Compound & Symmetry & Case & Functional & Remark & Result \\
\hline
Al₄NiGdGe₂ & R3̄m, rhombohedral & - & r2SCAN & - & DOS at the Fermi level 0.17 per eV per atom \\
amorphous Zn65Al14Si13Sn8 oxide & - & - & r2SCAN+rVV10 & a learned potential made the glass & harmonic vibrational heat capacity per unit mass at 100 K 0.233 kJ/(kg K); harmonic vibrational heat capacity per unit mass at 150 K 0.336 kJ/(kg K); harmonic vibrational heat capacity per unit mass at 200 K 0.417 kJ/(kg K); harmonic vibrational heat capacity per unit mass at 250 K 0.479 kJ/(kg K); harmonic vibrational heat capacity per unit mass at room temperature 0.526 kJ/(kg K); harmonic vibrational heat capacity per unit mass at 400 K 0.588 kJ/(kg K) \\
TaN & I4₁md, tetragonal & T = 300 K & r2SCAN & - & 50% thermal conductivity accumulation frequency at 100 nm grain size 174 cm-1; 90% thermal conductivity accumulation frequency at 100 nm grain size 229 cm-1 \\
PtRhGe₂ & P2₁/m, monoclinic & - & r2SCAN & - & density of states at the Fermi level with spin-orbit coupling 0.14 per eV per atom \\
Hf₂Ca₃O₇ & I4/mmm, tetragonal & - & PBEsol & - & volume per atom 14 Å³ per atom \\
W₁₄NbTa & Cmmm, orthorhombic & - & r2SCAN & - & spectral reflectance R(λ) at 450 nm 52 %; spectral reflectance R(λ) at 550 nm 54 %; spectral reflectance R(λ) at 633 nm 58 %; spectral reflectance R(λ) at 650 nm 59 % \\
CuPbAgO₄ & Imma, orthorhombic & - & r2SCAN & - & E_above_hull 91 meV atom⁻¹; cohesive energy E_c 3.61 eV/atom; calculated density 7.83 g cm⁻³; SOC-corrected formation energy -0.580 eV/atom \\
Mo₆InTe₆ & C2/m, monoclinic & - & r2SCAN+rVV10 & - & volume per atom 27 Å³ per atom \\
Ti5Bi & P-62m & - & r2SCAN & - & volume per atom 18 Å³ per atom \\
kalsilite (KAlSiO4) & P63 & - & r2SCAN & - & C11 107 GPa; C12 29.3 GPa; C13 32.9 GPa; C33 206 GPa; C44 15.1 GPa \\
BaTh(PO4)2 & C2/c & - & r2SCAN & - & m_e* 40.00 m0 \\
AlInO₂ & R3̄m, rhombohedral & - & RPA on RPBE's orbitals, for r2SCAN+rVV10's lowest face & - & surface energy in the random phase approximation 0.71 J/m2 \\
Pd₂RuLa₃ & Cmmm, orthorhombic & - & r2SCAN & - & width of the hyperbolic region 0.00 eV; mean imaginary part of the interband dielectric function from 800 to 2500 nm 34 \\
Mg₂BaN₂ & P3̄m1, trigonal & - & r2SCAN & - & V_zz(Ba) -21.8 ×10²¹ V/m²; η_Q(Ba) 0.00; modulus of the barium nuclear quadrupole coupling e²Qq/h 124 MHz; highest ν_NQR(Ba) 62.2 MHz; V_zz(Mg) 0.67 ×10²¹ V/m²; η_Q(Mg) 0.00 \\
ErNiSb (110)/SrTiO₃ (110) & - & - & r2SCAN+rVV10 with HSE06 band edges & 4f levels left out & barrier height for holes going from ErNiSb to SrTiO₃ 3.16 eV; barrier height for electrons going from SrTiO₃ to ErNiSb 0.22 eV \\
In₂Sc₃N₅ & Immm, orthorhombic & under biaxial strain of +3% in the (100) plane, other dimensions fixed & PBEsol & without LO-TO splitting & highest-frequency Γ mode without LO–TO splitting 561 cm-1 \\